DFT results

According to DFT-LDA, HCdOF (space group Pmn21) has a unit cell volume of 88.43 Å³ and a number of formula units Z of 2.

At the MACE-MPA-0 (machine-learned potential) level, 39R-SiC (space group R3m) shows a unit cell volume (hexagonal axes) of 824.0 Å³, a number of atoms in the cell of 78 and a volume per atom of 10.56 Å³.

At the MS2 level, witherite (BaCO3) (space group Pnma) shows a unit cell volume (20 atoms) of 305.6 Å³.

According to r2SCAN+rVV10, AlGeTe3 (space group Cmc21, no. 36) has a unit cell volume (Z = 4) of 601.0 Å³.

At the DFT (r2SCAN) level, C15 CaAl2 shows a unit cell volume of 507.6 Å³ and a number of formula units Z of 8.

At the r2SCAN+rVV10 level, SrMnSbF (space group P4/nmm) shows a unit cell volume (8 atoms) of 173.6 Å³.

According to DFT (PBE), Cr6SiS (space group Pm-3, no. 200) has a unit cell volume of 90.08 Å³, a number of formula units Z of 1 and a volume per atom of 11.26 Å³.

At the BEEF-vdW level, Hf2SiN (space group P63/mmc, no. 194) shows a unit cell volume (Z = 2) of 119.1 Å³ and a volume per atom of 14.89 Å³.

At the r2SCAN+rVV10 level, Ag2HgSiTe2Se2 (space group Fmm2, no. 42) shows a unit cell volume of 903.4 Å³, a number of atoms in the cell of 32 and a volume per atom of 28.23 Å³.

According to DFT (r2SCAN), Ga4SbBi3 (space group R3m, no. 160) has a unit cell volume (hexagonal axes) of 748.8 Å³ and a number of atoms in the cell of 24.

According to EAM (force field), Ta7W (space group P-4m2, no. 115) has a unit cell volume of 145.0 Å³ and a number of formula units Z of 1.

At the PET-OMAD-S (machine-learned potential) level, CsK2La3S6 (space group C2/m, no. 12) shows a unit cell volume (24 atoms) of 706.4 Å³ and a volume per atom of 29.43 Å³.